Computed values

- Pt₂Pd₉Mn in P4/mmm: DFT (r2SCAN) energy above the hull (EAH) 19 meV atom⁻¹, E_coh per atom 4.43 eV/atom, electronic density of states at the Fermi level N(EF) 1.12 per eV per atom, unrenormalised electronic heat capacity coefficient 31.8 mJ/(mol K²), volumetric mass density 12.97 g/cm3, formation energy per atom including spin-orbit coupling -0.143 eV/atom
- Ru₂VHf in Fm3̄m: DFT (r2SCAN) energy above the hull (EAH) 98 meV atom⁻¹, E_coh per atom 6.40 eV/atom, electronic density of states at the Fermi level N(EF) 0.45 per eV per atom, unrenormalised electronic heat capacity coefficient 4.28 mJ/(mol K²), volumetric mass density 11.77 g/cm3, formation energy per atom including spin-orbit coupling -0.502 eV/atom